Calculated properties

BeZn2Se2Te (P3m1, #156); DFT (PBEsol); unit-cell volume: 267.1 Å³; number of atoms in the cell: 12
Si2Se3S (P21, #4); MACE-MPA-0+D3(BJ) (machine-learned potential); unit cell volume: 306.2 Å³; number of formula units Z: 2; volume per atom: 25.52 Å³
RhCu2 intermetallic (P-3m1, #164); DFT (PBEsol); volume of the unit cell: 36.79 Å³; number of atoms in the cell: 3
Pb3S2Te (P-3m1, #164); CHGNet 0.3.0 (machine-learned potential); cell volume V (12 atoms): 357.3 Å³